Computed values

Ag₂SiS₃ (001) deposited on SiC₂N₄ (110), fit 2 by r2SCAN+rVV10 with HSE06 band edges → valence-band edge of Ag₂SiS₃ above that of SiC₂N₄ 2.40 eV, conduction-band edge of Ag₂SiS₃ above that of SiC₂N₄ -0.651 eV
BaBr₂ (001) deposited on WS₂ (0001) by r2SCAN+rVV10 with HSE06 band edges → valence-band edge of BaBr₂ above that of WS₂ -0.865 eV, conduction-band edge of BaBr₂ above that of WS₂ 2.82 eV
P63/mmc WSe2(0001) on P2/c YTaO4(001) by r2SCAN+rVV10 with HSE06 band edges → valence-band edge of WSe₂ above that of YTaO₄ 3.42 eV, conduction-band edge of WSe₂ above that of YTaO₄ -0.79 eV
Pd₃P₂S₈ (0001) deposited on InN (101̄0) by r2SCAN+rVV10 with HSE06 band edges → valence-band edge of Pd₃P₂S₈ above that of InN -1.42 eV, conduction-band edge of Pd₃P₂S₈ above that of InN 0.42 eV
I-42d ZnGeP2(110) on F-43m ZnTe(110) by r2SCAN+rVV10 with HSE06 band edges → valence-band edge of ZnGeP₂ above that of ZnTe 0.40 eV, conduction-band edge of ZnGeP₂ above that of ZnTe 0.23 eV
R-3m KPrO2(0001) on R3m InSe(0001) by r2SCAN+rVV10 with HSE06 band edges (remark: 4f levels left out) → valence-band edge of KPrO₂ above that of InSe 0.82 eV, conduction-band edge of KPrO₂ above that of InSe 4.72 eV
SmSI (0001) deposited on BeO (101̄0) by r2SCAN+rVV10 with HSE06 band edges (remark: 4f levels left out) → valence-band edge of SmSI above that of BeO 1.89 eV, conduction-band edge of SmSI above that of BeO -4.53 eV
P (010) deposited on SnO₂ (110), fit 3 by r2SCAN+rVV10 with HSE06 band edges → valence-band edge of P above that of SnO₂ 3.56 eV, conduction-band edge of P above that of SnO₂ 1.10 eV
P-3m1 Sm2O2S(0001) on R-3m Ba3Nb2O8(0001) by r2SCAN+rVV10 with HSE06 band edges (remark: 4f levels left out) → valence-band edge of Sm₂O₂S above that of Ba₃Nb₂O₈ 1.91 eV, conduction-band edge of Sm₂O₂S above that of Ba₃Nb₂O₈ -0.351 eV
Fm-3m Cs2PbCl6(110) on F-43m ZnTe(110) by r2SCAN+rVV10 with HSE06 band edges → valence-band edge of Cs₂PbCl₆ above that of ZnTe -2.33 eV, conduction-band edge of Cs₂PbCl₆ above that of ZnTe -1.94 eV
CsO (011) deposited on MgCN₂ (011̄2) by r2SCAN+rVV10 with HSE06 band edges → valence-band edge of CsO above that of MgCN₂ 3.24 eV, conduction-band edge of CsO above that of MgCN₂ 1.44 eV
Pm-3m Sr3BiN(100) on Cmce Bi2TeO6(010) by r2SCAN+rVV10 with HSE06 band edges → valence-band edge of Sr₃BiN above that of Bi₂TeO₆ 2.59 eV, conduction-band edge of Sr₃BiN above that of Bi₂TeO₆ 0.347 eV